Computed values

Formula & Functional & Remark & Result \\
\hline
cubic YMg(100)/orthorhombic NiSi(001) & r2SCAN+rVV10 & - & work of separation 3.52 J/m²; shortest distance across 2.67 Å; contact potential -1.76 eV \\
cubic AuZn(110)/tetragonal CoPt(001), lattice match 4 & r2SCAN+rVV10 & - & work of separation 3.77 J/m²; shortest distance across 2.53 Å; contact potential 0.420 eV \\
Mo2B(101) (CuAl2 structure)/In(101) interface & r2SCAN+rVV10 & - & work of separation 2.86 J/m²; work of adhesion (at most twice the metal's surface energy) 1.03 J/m²; contact angle 0 degrees; spacing 1.95 Å \\
fcc Au(110)/sillenite Bi12SiO20(110) & r2SCAN+rVV10 & this method failed a lab check: work of separation & work of separation 0.74 J/m² \\
hexagonal Pm(0001)/cubic YH2(111) & r2SCAN+rVV10 & - & work of separation 1.78 J/m²; shortest distance across 2.35 Å; contact potential 0.447 eV \\
α-Ti2Se(100)/tetragonal Nb3Si2(100) & r2SCAN+rVV10 & - & work of separation 3.49 J/m²; shortest distance across 2.38 Å; contact potential 0.442 eV \\
fcc Au(111)/orthorhombic Y3TaO7(110) & r2SCAN+rVV10 & this method failed a lab check: work of separation & work of separation 0.915 J/m² \\
LaInO3(001) (orthorhombic perovskite structure)/Pt(111) interface & r2SCAN+rVV10 & this method failed a lab check: a work of adhesion's change between two substrates & work of separation 1.79 J/m²; work of adhesion (at most twice the metal's surface energy) 1.79 J/m²; contact angle 99 degrees \\
tetragonal Ni3P(110)/cubic RbBr(100) & r2SCAN+rVV10 & this method failed a lab check: work of separation & work of separation 0.417 J/m² \\
cubic GaSb(110)/tetragonal GeO2(110) & r2SCAN+rVV10 & - & work of separation 1.08 J/m²; shortest distance across 1.98 Å; interface dipole -1.16 eV \\
Fm-3m GeTe(100) on Fm-3m NaCl(100) & r2SCAN+rVV10 & - & work of separation 0.23 J/m²; shortest distance across 3.42 Å; interface dipole 0.17 eV \\
cubic SrMnO3(100)/rock-salt LuN(100) & r2SCAN+rVV10 & - & work of separation 1.82 J/m²; shortest distance across 1.98 Å; interface dipole 2.98 eV \\
P-3m1 MgCl2(0001) on F-43m ZnSe(110) & r2SCAN+rVV10 & - & work of separation 0.15 J/m²; shortest distance across 3.42 Å; interface dipole -0.06 eV \\
Ca-terminated CaSnO3(010) (orthorhombic perovskite structure)/Pt(111) interface & r2SCAN+rVV10 & this method failed a lab check: a work of adhesion's change between two substrates & work of separation 1.20 J/m²; work of adhesion (at most twice the metal's surface energy) 1.20 J/m²; contact angle 115 degrees \\
R-3 MgPSe3(0001) on Pm-3m RbCaF3(110) & r2SCAN+rVV10 & - & work of separation 0.241 J/m²; shortest distance across 2.99 Å; interface dipole 0.000887 eV \\
wurtz-kesterite Ag2ZnSiS4(010)/tetragonal Bi2O2Te(101) & r2SCAN+rVV10 & - & work of separation 0.532 J/m²; shortest distance across 2.52 Å; interface dipole 1.52 eV \\
F-43m BAs(110) on P-4m2 AlGaAs2(100) [zincblende (110)], fit 2 & r2SCAN+rVV10 & - & work of separation 1.43 J/m²; shortest distance across 2.04 Å; interface dipole 0.577 eV \\
zinc-blende BeTe(100)/tetragonal MgF2(100) & r2SCAN+rVV10 & - & work of separation 0.45 J/m²; shortest distance across 1.56 Å; interface dipole 0.95 eV \\
Rh(111) on La2SiO5(−101) (X1 oxyorthosilicate structure) & r2SCAN+rVV10 & this method failed a lab check: a work of adhesion's change between two substrates & work of separation 1.32 J/m²; work of adhesion (at most twice the metal's surface energy) 1.32 J/m²; contact angle 120 degrees \\
P-3m1 Ta2C(10-10) on Fm-3m CdO(100) & r2SCAN+rVV10 & this method failed a lab check: work of separation & work of separation 3.88 J/m² \\
trigonal Tm2O2S(0001)/cubic SrSe(100) & r2SCAN+rVV10 & - & work of separation 0.578 J/m²; shortest distance across 2.60 Å; interface dipole 0.429 eV \\
hexagonal Hf(0001)/ε-GaSe(0001) & r2SCAN+rVV10 & this method failed a lab check: work of separation & work of separation 1.78 J/m² \\
P-3m1 HfS2(0001) on P-3m1 La2O2S(0001) & r2SCAN+rVV10 & - & work of separation 0.362 J/m²; shortest distance across 3.02 Å; interface dipole 0.390 eV \\
bcc Na(100)/cubic YPo(100) & r2SCAN+rVV10 & - & work of separation 0.405 J/m²; shortest distance across 3.20 Å; contact potential -0.670 eV \\